At the DFT (r2SCAN) level, Cu3InS4 in No. 121 shows a distance between the nearest copper and sulfur atoms of 2.26 Å and a distance between the nearest indium and sulfur atoms of 2.48 Å.
At the DFT (PBEsol) level, Mg2Sn2Se3Te in No. 8 (remark: doubtful) shows a static relative permittivity of 71.